DFT results

P-type conduction in zircon-type CeO<sub>4</sub>Si was studied in r2SCAN with spin–orbit coupling, where its thermoelectric power (TEP) at 600 K with doping of 1e+18 per cubic centimetre equals 819 μV/K, its thermoelectric power (TEP) at 600 K with doping of 1e+19 per cubic centimetre equals 621 μV/K, its thermoelectric power (TEP) at 600 K with doping of 1e+20 per cubic centimetre equals 422 μV/K and its thermoelectric power (TEP) at 600 K with doping of 1e+21 per cubic centimetre equals 226 μV/K.
Within DFT (r2SCAN), ordered Mg<sub>1.5</sub>Zn<sub>0.5</sub>Cu (P4/mmm) is found to have a perceptual lightness L* of 95, an a* of -1, a yellowness (b*) of 3 and a C* of 3.
Carbon substituting for oxygen in hexagonal delafossite CuO<sub>2</sub>Sc was studied in hybrid DFT (HSE06), where its (0/+) level relative to the valence band maximum equals 0.30 eV, its (0/+) level's depth below the conduction band minimum equals 3.36 eV, its (-/0) level relative to the valence band maximum equals 1.77 eV, its (-/0) level's depth below the conduction band minimum equals 1.90 eV, its (2-/-) level relative to the valence band maximum equals 2.39 eV and its (2-/-) level's depth below the conduction band minimum equals 1.28 eV.
Within r2SCAN+U, CrMgMn<sub>5</sub>O<sub>24</sub>P<sub>6</sub> (P1) is found to have an E<sub>hull</sub> of 47 meV per atom and a density of 3.41 g/cm3.
Ga<sub>2</sub>GeO<sub>5</sub> (P-1) was studied in r2SCAN+U, where its net magnetic moment μ equals 0.00 μ_B/atom.
Ag<sub>3</sub>Br<sub>2</sub>F<sub>6</sub>Ni (C2/m) was studied in r2SCAN+U, where its Bader partial charge averaged over Ag sites equals 0.89 e, its Bader partial charge averaged over Ni sites equals 1.70 e, its Bader partial charge averaged over Br sites equals -0.21 e and its Bader partial charge averaged over F sites equals -0.66 e.
Within r2SCAN with spin–orbit coupling, p-type conduction in trigonal Ge<sub>2</sub>Sb<sub>2</sub>Te<sub>5</sub> (remark: The undoped crystal's own electrons and holes change the coefficient by 10 μV/K or more up to 10¹⁹ per cm³ at 300 K, up to 10²⁰ at 600 K and up to 10²⁰ at 900 K, and the second set's often at heavier doping and lower temperature too. Those values, of which some even have their sign reversed, hang on the gap, and on giving electrons and holes the same relaxation time. r2SCAN usually makes a gap too narrow. HSE06 gives these bands a gap of 0.09 eV) is found to have a maximum S²σ/τ at room temperature of 12 ×10¹⁰ W/(m K² s), a maximum S²σ/τ at 600 K of 12 ×10¹⁰ W/(m K² s) and a maximum S²σ/τ at 900 K of 7.4 ×10¹⁰ W/(m K² s).
MgNiO<sub>8</sub>P<sub>2</sub>Sr (P-1) was studied in r2SCAN+U (remark: without LO-TO splitting), where its highest phonon wavenumber at q = 0 (without LO–TO splitting) equals 1155 cm^-1.
Within r2SCAN shifted to the HSE06 gap, EuAlTeO6 (P312) is found to have a long-wavelength refractive index of 1.84, an ε<sub>inf</sub> of 3.40, a refractive index at 589 nm of 1.89, a long-wavelength refractive-index anisotropy of 0.025, a birefringence at 589 nm of 0.041 and an Abbe number V<sub>d</sub> of 21.
Within DFT (r2SCAN), Nb<sub>5</sub>Ru<sub>6</sub>Ta (Immm) is found to have a C<sub>44</sub> of 90.4 GPa, a C<sub>55</sub> of 108 GPa and a C<sub>66</sub> of 80.5 GPa.
Within DFT (r2SCAN), La<sub>2</sub>PdSi<sub>2</sub> (C2/m) is found to have a NN Si–Si separation of 2.38 Å, a minimum Pd–Si interatomic distance of 2.52 Å and a minimum La–Si interatomic distance of 3.09 Å.
Within r2SCAN+U+rVV10, Cl<sub>6</sub>InMgTi (Cc) is found to have a 5s-projected electron count per In site in the occupied bands of 1.9, an indium 5s band centre (filled states only, valence band top at zero) of -2.01 eV, a 5p-projected electron count per In site in the occupied bands of 0.7, a 3d-projected electron count per Ti site in the occupied bands of 2.4, a titanium 3d band centre (filled states only, valence band top at zero) of -2.53 eV and a 3p-projected electron count per Cl site in the occupied bands of 5.6.
Within r2SCAN+rVV10, Br<sub>5</sub>Fr<sub>2</sub>Tl<sub>3</sub> (C2/m) is found to have an E<sub>hull</sub> of 55 meV per atom, a density of 5.85 g/cm3 and a ΔE<sub>f</sub> with SOC of -1.265 eV/atom.
Cr<sub>2</sub>MnNa<sub>3</sub>Te<sub>6</sub> (C2/m) was studied in r2SCAN+rVV10, where its volume per atom equals 26.1 Å3/atom.
Within the Bethe-Salpeter equation (on r2SCAN's bands), ordered Mg<sub>5.5</sub>Zn<sub>0.5</sub>NO<sub>10</sub>H<sub>7</sub>F<sub>4</sub> (P1) is found to have an E<sub>b</sub>^BSE (lowest singlet exciton) of 3.781 eV, an exciton singlet–triplet splitting of 460.8 meV and an energy difference ΔE between the first non-dark singlet state and the lowest singlet state of 2562 meV.
Within r2SCAN with HSE06 band edges, Ge on B's site in LaSiBO5 (P31) (in the growth that favours it most) is found to have a formation energy at the VBM for charge state 0 of 2.26 eV and a formation energy at the VBM for charge state -1 of 5.65 eV.